First-principles data

- HfTiCl4 [Cm]: r2SCAN+D4 unit cell volume 244.3 Å³, number of atoms in the cell 12
- AlB2-type LuB₂: HSE06 cell volume V 33.63 Å³, number of formula units Z 1, volume per atom 11.21 Å³
- orthorhombic Au1 La1 Se2 [Pbcm]: r²SCAN conventional cell volume 405.1 Å³, number of atoms in the cell 16
- trigonal F6 Li2 Nb1 [P-31m]: WC cell volume V 98.69 Å³, number of atoms in the cell 9, volume per atom 10.97 Å³
- Ti2RuZn [P4/mmm]: r²SCAN unit cell volume (4 atoms) 59.30 Å³
- cubic H6 Rb3 Rh1 [Fm-3m]: PET-MAD-S 1.6 (machine-learned potential) unit cell volume 649.3 Å³, number of formula units Z 4
- BiAsTe2S [R3m]: rev-vdW-DF2 unit-cell volume (hexagonal axes) 426.3 Å³, number of formula units Z 3
- cubic Co3 N1 Zn1 [Pm-3m]: r2SCAN+rVV10 volume of the unit cell 51.06 Å³, number of formula units Z 1, volume per atom 10.21 Å³
- trigonal S3 Se1 Sn2 [P3m1]: PBE+D3(BJ) cell volume 139.8 Å³, number of formula units Z 1, volume per atom 23.30 Å³
- ScTiGe [P4/nmm]: PET-OMAD-S (machine-learned potential) volume of the conventional unit cell (6 atoms) 107.8 Å³
- tetragonal As3 O2 Se3 [I4/mmm]: r2SCAN+D3(BJ) unit cell volume (32 atoms) 567.2 Å³
- rhombohedral Ge1 In1 Te2 [R-3m]: PBEsol unit cell volume (hexagonal axes, Z = 3) 328.7 Å³, volume per atom 27.39 Å³